PET-OMat-S (machine-learned potential) predicts that TiHfCN (P3m1, #156) has a volume of the conventional unit cell of 44.37 Å³, a number of atoms in the cell of 4 and a volume per atom of 11.09 Å³.
MACE-MPA-0 (machine-learned potential) predicts that Ni7V (Fm-3m, #225) has a conventional cell volume (32 atoms) of 356.4 Å³.
OFR2 predicts that MnB2 (Cmmm) (remark: not the ground state) has a unit cell volume of 44.78 Å³ and a number of atoms in the cell of 6.
HSE12s gives Ca2Cu2Ge2C (C2/m) a conventional cell volume of 249.5 Å³ and a number of atoms in the cell of 14.